formula & space group & case & functional & remark & result \\
\hline
Ag2InGaTe2Se2 & C2 & electrons & r2SCAN with spin–orbit coupling & The undoped crystal's own electrons and holes change the coefficient by 10 μV/K or more up to 10¹⁸ per cm³ at 900 K, and the second set's often at heavier doping and lower temperature too. Those values hang on the gap, and on giving electrons and holes the same relaxation time. r2SCAN usually makes a gap too narrow. HSE06 gives these bands a gap of 0.99 eV & Seebeck coefficient at 900 K (doping 1e+18 per cm³) -277 μV/K; Seebeck coefficient at 900 K (doping 1e+19 per cm³) -162 μV/K; Seebeck coefficient at 900 K (doping 1e+20 per cm³) -70 μV/K \\
KNa2 & P63/mmc & - & r²SCAN & - & plasma frequency 3.95 eV; rms Fermi velocity 7.35 ×10⁵ m/s; resistivity times mean free path 23.7 ×10⁻¹⁶ Ω m²; lowest plasma frequency 3.85 eV; highest plasma frequency 3.99 eV; resistivity times mean free path along best axis 23.1 ×10⁻¹⁶ Ω m² \\
Cs$_{2}$La$_{4}$Cu$_{4}$S$_{9}$ & C2/m, No. 12 & - & r2SCAN+rVV10 & - & electron mass (along b) 0.42 m_e; electron mass (along a) 1.1 m_e \\
rubidium tetraperoxoniobate & I$\bar{4}$2m, No. 121 & - & r²SCAN & - & calculated least direct gap 3.48 eV \\